Calculated properties

According to OFR2, LaRh2Si2N [No. 139] has a unit cell volume of 188.4 Å³ and a number of atoms in the cell of 12.